Computed values

C15 ScIr2 (space group Fd-3m)
functional: HSEsol
unit cell volume: 387.6 Å³
number of atoms in the cell: 24

monoclinic PtNi (space group C2/m, no. 12)
functional: r2SCAN
unit cell volume: 105.1 Å³
number of atoms in the cell: 8
volume per atom: 13.14 Å³

ThSeS (space group Pnma)
functional: r2SCAN+rVV10
unit cell volume: 283.7 Å³
number of atoms in the cell: 12

tetragonal MnCu$_{4}$Se$_{4}$ (space group I$\bar{4}$2m, no. 121)
functional: r2SCAN
unit cell volume (18 atoms): 349.0 Å³

Ti3Ag5 (space group Amm2)
functional: optB88-vdW
unit cell volume (Z = 2): 276.1 Å³

monoclinic Sc$_{5}$N$_{4}$ (space group C2/m, no. 12)
functional: r2SCAN
unit cell volume (Z = 4): 460.8 Å³

tetragonal CrCuNa$_{4}$F$_{8}$ (space group P4/mmm, no. 123)
functional: PBE+U
unit cell volume (Z = 1): 199.6 Å³

Ni7Ga (space group P-6m2)
functional: r2SCAN
unit cell volume (Z = 1): 86.56 Å³
volume per atom: 10.82 Å³

rhombohedral Ga$_{8}$Ni$_{9}$Ca$_{2}$ (space group R$\bar{3}$m, no. 166)
functional: r2SCAN
unit cell volume (hexagonal axes, 57 atoms): 786.6 Å³

tetragonal NiVEuAs$_{2}$ (space group I$\bar{4}$m2, no. 119)
functional: PBEsol+U
unit cell volume (10 atoms): 184.2 Å³

tetragonal Sn$_{4}$Au$_{3}$MgSr$_{2}$ (space group P$\bar{4}$m2, no. 115)
functional: r2SCAN
unit cell volume (10 atoms): 253.1 Å³

rhombohedral AlGaO$_{3}$ (space group R$\bar{3}$, no. 148)
functional: SevenNet-0 (machine-learned potential)
unit cell volume (hexagonal axes): 282.6 Å³
number of atoms in the cell: 30

tetragonal Pt$_{4}$CsGe$_{3}$ (space group P4/mmm, no. 123)
functional: r2SCAN+rVV10
unit cell volume (8 atoms): 171.4 Å³

monoclinic PbSn$_{2}$Si$_{3}$Ge$_{6}$ (space group Cm, no. 8)
functional: PBEsol
unit cell volume: 602.6 Å³
number of atoms in the cell: 24
volume per atom: 25.11 Å³

tetragonal Sn$_{3}$Si (space group P$\bar{4}$m2, no. 115)
functional: PET-MAD-S 1.6 (machine-learned potential)
unit cell volume: 124.9 Å³
number of formula units Z: 1

rhombohedral Hf$_{2}$CSb (space group R$\bar{3}$m, no. 166)
functional: PET-OMat-S (machine-learned potential)
unit cell volume (hexagonal axes): 212.3 Å³
number of atoms in the cell: 12

orthorhombic PdSr$_{2}$O$_{3}$ (space group Immm, no. 71)
functional: HSE06
unit cell volume (12 atoms): 180.2 Å³
volume per atom: 15.02 Å³

Tl5Lu3Y2O10 (space group C2/m)
functional: HSE06+D3
unit cell volume (80 atoms): 1302 Å³

trigonal Sc$_{3}$Ga$_{5}$BAl$_{3}$N$_{12}$ (space group P31m, no. 157)
functional: MACE-MPA-0 (machine-learned potential)
unit cell volume: 275.7 Å³
number of formula units Z: 1

trigonal TiBr$_{2}$ (space group P$\bar{3}$m1, no. 164)
functional: r2SCAN0
unit cell volume (3 atoms): 85.95 Å³

rhombohedral ZnBiO$_{3}$ (space group R3, no. 146)
functional: HSE06
unit cell volume (hexagonal axes): 385.5 Å³
number of atoms in the cell: 30

Hf3TaS2Te5Se (space group Pm)
functional: rVV10
unit cell volume: 334.9 Å³
number of atoms in the cell: 12

orthorhombic Zn$_{2}$MgTe$_{3}$ (space group Imm2, no. 44)
functional: HSE06
unit cell volume (Z = 2): 366.2 Å³

orthorhombic Cu$_{2}$Rb$_{2}$OSe (space group Amm2, no. 38)
functional: r2SCAN+D3(BJ)
unit cell volume: 329.4 Å³
number of formula units Z: 2